[r2SCAN meta-GGA] monoclinic Rh4BaO8 (space group C2/m, No. 12): total magnetic moment = 0.00 μB per formula unit
[r2SCAN meta-GGA] orthorhombic ZrSrO3 (space group C2221, No. 20): total spin moment = 0.00 μB per formula unit
[GGA-PBE] tetragonal Fe4CrTiSi2 (space group I41/amd, No. 141): total magnetic moment = 0.00 μB/formula unit
[GGA-PBE] monoclinic AlGaNa2S4 (space group Pc, No. 7): magnetic moment = 0.00 μB per formula unit
[r2SCAN meta-GGA] orthorhombic ZnNiSiO4 (space group Pnma, No. 62): total spin moment = 0.00 μB/formula unit
[r2SCAN meta-GGA] trigonal ScMgNH2 (space group P3m1, No. 156): net moment per formula unit = 0.00 μB
[HSE06+D3] trigonal Ga2B3N3Te2 (space group P3, No. 143): magnetic moment = 0.00 μB/formula unit
[r²SCAN+rVV10] Ba4GeAs4 (space group P-43n): net moment = 0.00 μB/formula unit